- Ga2Mg6Pd in #189: DFT-r2SCAN mean Bader effective charge Q_B of Mg 1.45 e, mean Bader effective charge Q_B of Pd -3.64 e, mean Bader effective charge Q_B of Ga -2.55 e
- Co12Ni17 in #217: DFT-r2SCAN mean Bader effective charge Q_B of Co 0.08 e, mean Bader effective charge Q_B of Ni -0.06 e
- AuNb14Ta in #123: DFT-r2SCAN mean Bader effective charge Q_B of Ta -0.14 e, mean Bader effective charge Q_B of Nb 0.13 e, mean Bader effective charge Q_B of Au -1.64 e
- Mo4Zn5 in #139: DFT-r2SCAN mean Bader effective charge Q_B of Mo 0.17 e, mean Bader effective charge Q_B of Zn -0.14 e
- Ti5TaAl4 in P4/mmm: DFT-r2SCAN mean Bader effective charge Q_B of Ti 0.82 e, mean Bader effective charge Q_B of Ta -0.95 e, mean Bader effective charge Q_B of Al -0.78 e
- C10H8Cl4N2Zn in P-1: r2SCAN+rVV10 mean Bader effective charge Q_B of N -1.36 e, mean Bader effective charge Q_B of H 0.12 e, mean Bader effective charge Q_B of Zn 1.19 e, mean Bader effective charge Q_B of C 0.24 e, mean Bader effective charge Q_B of Cl -0.45 e
- Ba5BiO2Sb in #123: r2SCAN+rVV10 mean Bader effective charge Q_B of Ba 1.34 e, mean Bader effective charge Q_B of Bi -1.81 e, mean Bader effective charge Q_B of Sb -1.92 e, mean Bader effective charge Q_B of O -1.48 e
- Br2I6Na3Pa in #12: r2SCAN+rVV10 mean Bader effective charge Q_B of Na 0.87 e, mean Bader effective charge Q_B of Pa 2.16 e, mean Bader effective charge Q_B of I -0.51 e, mean Bader effective charge Q_B of Br -0.85 e